{"formula": "Ba2Ti4O9F2", "sg": "C2/m", "xc": "r2SCAN", "bulk over shear modulus": 1.98, "longitudinal sound speed [km/s]": 6.76, "transverse sound speed [km/s]": 3.71, "mean sound speed [km/s]": 4.14, "Debye temperature [K]": 528, "minimum lattice thermal conductivity [W/(m K)]": 1.4}
{"formula": "Ca3CuSi3", "sg": "C2/m", "xc": "r2SCAN", "formation energy [eV/atom]": -0.5}
{"formula": "Zr4CoPt", "sg": "I422", "xc": "r2SCAN", "nearest neighbours (Co–Pt) [Å]": 2.73, "nearest neighbours (Zr–Co) [Å]": 2.80}
{"formula": "Cd2Sn2SbP3", "sg": "C2", "xc": "r²SCAN+rVV10", "mean Bader basin volume (Cd) [Å³]": 22.7, "mean Bader basin volume (Sn) [Å³]": 24.2, "mean Bader basin volume (Sb) [Å³]": 37.2, "mean Bader basin volume (P) [Å³]": 29.0}
{"formula": "KC3O4N3", "sg": "C2/m", "case": "Cl_O, site 8j at 0.19 0.25 0.69", "xc": "HSE06", "transition level above valence band (+1/0) [eV]": 0.54, "transition level below conduction band (+1/0) [eV]": 1.07}
{"formula": "PaNbVO6", "sg": "P-31c", "xc": "r²SCAN+U", "quadrupole coupling size (V) [MHz]": 0.017, "highest NQR line (V) [MHz]": 0.004, "field gradient Vzz (O) [×10²¹ V/m²]": 2.73, "field gradient's asymmetry (O)": 0.90, "quadrupole coupling size (O) [MHz]": 1.69, "highest NQR line (O) [MHz]": 0.454}
{"formula": "Nb2W", "sg": "C2/m", "xc": "PBEsol", "density of states within about 0.4 eV of the Fermi level [states/eV per atom]": 0.938}
{"formula": "Ba2Sn2Ge", "sg": "C2/m", "xc": "r2SCAN", "mean interband ε2 from 800 to 2500 nm": 20}
{"formula": "CSi5", "sg": "P3m1", "xc": "PET-MAD-S 1.6 (machine-learned potential)", "volume [Å³/atom]": 17}
{"formula": "CrAl14", "sg": "P4_2/mnm", "xc": "r2SCAN", "electrons per atom (filled shells, Cr 3d)": 5.3, "band centre from the Fermi level (filled shells, Cr 3d) [eV]": -2.15, "electrons per atom (filled shells, Al 3p)": 2.1, "band centre from the Fermi level (filled shells, Al 3p) [eV]": -4.44}
{"formula": "beta-Zr", "sg": "Im-3m", "xc": "r2SCAN", "states at the Fermi level per eV per atom of its element (Zr 4d)": 1.48}
{"formula": "AlTaO4", "sg": "I4_1md", "xc": "HSE06", "calculated least direct gap [eV]": 4.35, "calculated band gap with spin-orbit coupling [eV]": 4.34, "density [g/cm³]": 7.32, "energy above competing phases [meV/atom]": 52, "experimental value": "AlTaO4 (alumotantite, Pbcn): density = 7.47 g/cm³"}